Formula	Symmetry	Case	Method	Remark	Result
triclinic CuTiPSe₅	P-1, No. 2	praseodymium substitutional on copper, 2i position, fractional coordinates 0.04, 0.35, 0.37	r2SCAN+rVV10 with HSE06 band edges	further charges may be stable	N<sub>unpaired</sub> (excluding 4f, q = +2) 0.00; N<sub>unpaired</sub> (excluding 4f, q = +1) 1
Al<sub>3</sub>O<sub>3</sub>N	R-3m, No. 166	Gd<sub>Al</sub> defect, 6c lattice site at (0, 0, 0.37) in reduced coordinates	r2SCAN with HSE06 band edges	-	N<sub>unpaired</sub> (excluding 4f, q = +1) 1; N<sub>unpaired</sub> (excluding 4f, q = 0) 0.00